Simulation summary

At the DFT-r2SCAN level, In1 La1 Pt4 (space group Cmmm, #65) shows a per-atom electron population of the occupied La(5d) states of 2.0, a band center ε_5d − E_F of occupied La states of -3.27 eV, a per-atom electron population of the occupied La(4f) states of 0.2, a band center ε_4f − E_F of occupied La states of -2.31 eV, a per-atom electron population of the occupied Pt(5d) states of 9.0 and a band center ε_5d − E_F of occupied Pt states of -3.27 eV.
At the DFT-r2SCAN level, Ge3 Ru2 Sr1 (space group Cmcm, #63) shows a per-atom electron population of the occupied Ru(4d) states of 7.6, a band center ε_4d − E_F of occupied Ru states of -2.59 eV, a per-atom electron population of the occupied Ge(4s) states of 1.4, a band center ε_4s − E_F of occupied Ge states of -9.48 eV, a per-atom electron population of the occupied Ge(4p) states of 2.8 and a band center ε_4p − E_F of occupied Ge states of -3.77 eV.
At the r2SCAN+U level, LiUCl5 (space group C2/c) shows a per-atom electron population of the occupied U(6d) states of 2.1, a per-atom electron population of the occupied U(5f) states of 2.7, a barycentre of the filled part of the U 5f band referenced to the valence band edge E_v of -0.82 eV, a per-atom electron population of the occupied Cl(3p) states of 5.4 and a barycentre of the filled part of the Cl 3p band referenced to the valence band edge E_v of -2.33 eV.
According to DFT-r2SCAN, Ca2PuO6 (space group Pnnm) has a per-atom electron population of the occupied Pu(6d) states of 1.7, a barycentre of the filled part of the Pu 6d band referenced to the valence band edge E_v of -3.38 eV, a per-atom electron population of the occupied Pu(5f) states of 4.7, a barycentre of the filled part of the Pu 5f band referenced to the valence band edge E_v of -2.18 eV, a per-atom electron population of the occupied O(2p) states of 4.7 and a barycentre of the filled part of the O 2p band referenced to the valence band edge E_v of -2.02 eV.
According to r2SCAN+rVV10, P1 Te2 Zr2 (space group R-3m, #166) has a per-atom electron population of the occupied Te(5p) states of 4.3 and a band center ε_5p − E_F of occupied Te states of -2.51 eV.
At the DFT-r2SCAN level, Ga7 Ir3 (space group Im-3m, #229) shows a per-atom electron population of the occupied Ir(5d) states of 8.1, a band center ε_5d − E_F of occupied Ir states of -2.87 eV, a per-atom electron population of the occupied Ga(4s) states of 1.1, a band center ε_4s − E_F of occupied Ga states of -6.27 eV, a per-atom electron population of the occupied Ga(4p) states of 1.9 and a band center ε_4p − E_F of occupied Ga states of -3.71 eV.
According to r2SCAN+rVV10, Mn1 Po4 Sn1 Tl2 (space group I-42m, #121) has a per-atom electron population of the occupied Mn(3d) states of 5.3, a barycentre of the filled part of the Mn 3d band referenced to the valence band edge E_v of -3.34 eV, a per-atom electron population of the occupied Tl(6s) states of 1.9, a barycentre of the filled part of the Tl 6s band referenced to the valence band edge E_v of -5.17 eV, a per-atom electron population of the occupied Tl(6p) states of 1.2 and a barycentre of the filled part of the Tl 6p band referenced to the valence band edge E_v of -3.84 eV.
At the r2SCAN+rVV10 level, Au2 Br1 I1 K4 (space group P2/m, #10) shows a per-atom electron population of the occupied Br(4p) states of 5.8 and a barycentre of the filled part of the Br 4p band referenced to the valence band edge E_v of -1.61 eV.